* TlAuZrSe3 (thallium gold zirconium selenide) (P2_1/m): r²SCAN+rVV10 Se 4p orbital occupancy per atom 4.5, barycentre of the filled part of the Se 4p band referenced to the valence band edge Ev -2.90 eV
* Sc3Mg2AlB12 (scandium magnesium aluminum boride) (P6/mmm): r2SCAN meta-GGA volume 9.6 Å³ per atom
* CrZrSbO6 (P4_2nm): r²SCAN+U u_rms of O along c at 298 K 0.065 angstrom, root-mean-square displacement of oxygen perpendicular to the c axis at 298 K 0.076 angstrom
* Nb6O13 (niobium oxide) (C2/m): r2SCAN meta-GGA average Bader charge of Nb 2.59 e, average Bader charge of O -1.19 e
* LaAlMoO6 (lanthanum aluminum molybdenum oxide) (P312): r2SCAN meta-GGA (remark: signs depend on the cell's orientation) piezoelectric tensor component e14 -1.06 C m⁻², piezoelectric tensor component e22 0.06 C m⁻²
* Sc2AlCrO6 (scandium aluminum chromium oxide) (R3): r²SCAN+U and HSE06 stiffness matrix element C15 -12.3 GPa
* AgHgSBr (Pmma): r²SCAN+rVV10 shifted to the HSE06 gap long-wavelength refractive index 2.32, electronic contribution to the dielectric constant 5.38, refractive index at a wavelength of 589 nm 2.46, double refraction at long wavelengths 0.106, Δn at 589 nm 0.125, threshold energy for direct absorption of 1 per micrometer 2.71 eV
* Al2(AsO4)(OH)3 (C2/m): r²SCAN shifted to the HSE06 gap threshold energy for direct absorption of 1 per micrometer 7.10 eV, calculated onset–gap separation (E_onset − E_gap) 0.74 eV, threshold energy for direct absorption of 10 per micrometer 7.52 eV, optical absorption coefficient for vertical transitions at a wavelength of 589 nm 0.00 per μm, ideal solar cell efficiency for a 0.5 μm thick absorber with direct absorption only 0.0 %
* L12 NbZn3 (Pm-3m): r2SCAN meta-GGA phonon contribution to the Helmholtz free energy (T = 50 K) 31 meV per atom, phonon contribution to the Helmholtz free energy (T = 100 K) 27 meV per atom, phonon contribution to the Helmholtz free energy (T = 200 K) 10 meV per atom, phonon contribution to the Helmholtz free energy (T = 298 K) -19 meV per atom, phonon contribution to the Helmholtz free energy (T = 600 K) -149 meV per atom, phonon contribution to the Helmholtz free energy (T = 1000 K) -382 meV per atom
* BaCa5Mg4 intermetallic (P4/mmm): r2SCAN meta-GGA ωp 3.83 eV, vF,rms 4.97 ×10⁵ m/s, resistivity–mean free path product (ρλ) 18.6 ×10⁻¹⁶ Ω m², lowest Drude plasma frequency 2.65 eV, highest plasma frequency ωp in any direction 4.30 eV, resistivity × MFP along the best axis 15.4 ×10⁻¹⁶ Ω m²
* MgPt3O6 (magnesium platinum oxide) (Cmmm): r²SCAN+SOC (remark: The undoped crystal's own electrons and holes change the coefficient by 10 μV/K or more up to 10¹⁹ per cm³ at 600 K and up to 10²⁰ at 900 K, and the second set's often at heavier doping and lower temperature too. Those values hang on the gap, and on giving electrons and holes the same relaxation time. r2SCAN usually makes a gap too narrow. HSE06 gives these bands a gap of 1.21 eV) Seebeck coefficient at zero doping and 300 K with 1/τ(E) ∝ DOS(E) 793 uV/K, Seebeck coefficient at zero doping and 600 K with 1/τ(E) ∝ DOS(E) 503 uV/K, Seebeck coefficient at zero doping and 900 K with 1/τ(E) ∝ DOS(E) 378 uV/K
* Ru(0001)/scheelite-structured SrMoO4(112): r²SCAN+rVV10 equilibrium interfacial distance d0 1.64 angstrom
* Pa3Rh3Sb4 (protactinium rhodium antimonide) (I-43d), tin on the antimony site: HSE06 hybrid DFT (0/1-) CTL above the VBM 0.00 eV, (0/1-) CTL below the CBM 0.91 eV
* Y4Zr3O12 (P-1), interstitial O: r²SCAN with HSE06 band edges (2+/1+) CTL above the VBM 0.27 eV, (2+/1+) CTL below the CBM 5.56 eV, (1+/0) CTL above the VBM 0.94 eV, (1+/0) CTL below the CBM 4.89 eV, (0/2-) CTL above the VBM 1.95 eV, (0/2-) CTL below the CBM 3.87 eV
* CuH10C10P2O2I (C2): r²SCAN+rVV10 stiffness matrix element C11 19.9 GPa, stiffness matrix element C12 10.2 GPa, stiffness matrix element C13 9.4 GPa, stiffness matrix element C22 17.0 GPa, stiffness matrix element C23 9.6 GPa, stiffness matrix element C33 19.4 GPa
* Mg2ZnAsN (P4/mmm): r2SCAN meta-GGA bulk modulus 102 GPa
* NaSiBO4 (I-4), (100) facet, atoms: as cut: r²SCAN+rVV10 surface semilocal IP 10.47 eV, surface χ (semilocal DFT) 3.85 eV
* ZnMn3O7 (R-3): r²SCAN+U energy above the ground-state hull 20 meV per atom, theoretical density 4.83 g/cm³
* InAlTe3 (P21/c): r²SCAN+rVV10 average Bader volume per In atom 22.4 Å³, average Bader volume per Al atom 8.6 Å³, average Bader volume per Te atom 46.1 Å³
* K3NpO2F5 (I4_1/a), F 1s core level: HSE06 hybrid DFT BE relative to the VBM 680.01 eV
* PrAuGe (P63mc): r2SCAN meta-GGA stiffness matrix element C11 179 GPa, stiffness matrix element C12 74.8 GPa, stiffness matrix element C13 64.8 GPa, stiffness matrix element C33 95.4 GPa, stiffness matrix element C44 47.1 GPa
* Cs3HSe2O8 (C2/m): GW (G0W0 from r²SCAN) calculated min. direct gap 7.70 eV, renormalisation factor Z at the valence-band maximum 0.79, quasiparticle weight at the conduction band minimum 0.85, calculated fundamental gap including spin–orbit effects 7.68 eV, calculated smallest same-k valence-to-conduction gap with SOC 7.71 eV
* CuNbTe2 (copper niobium telluride) (P2_1/m), (10-1) facet, outermost layer 2 Te, subsurface Nb: r2SCAN meta-GGA surface energy 0.20 J/m^2
* monoclinic Sb2AsS2(20-1) grown on orthorhombic Ba3P4(010): r²SCAN+rVV10 work of separation W_sep 0.655 J/m^2, shortest film–substrate distance 2.65 angstrom, interface dipole 1.25 eV